Computed values

crystal  symmetry  case  functional  G₀W₀(HSE06) fundamental gap [eV]  G0W0/HSE06 lowest spin-allowed direct bandgap [eV]  spin splitting of the conduction band edge (HSE06+G0W0) [eV]  VBM spin splitting (G0W0, HSE06 starting point) [eV]
Ni$_{3}$Cr$_{4}$NbO$_{12}$  #1  start: HSE06  G0W0 from HSE06  2.18  2.26  1.31  0.67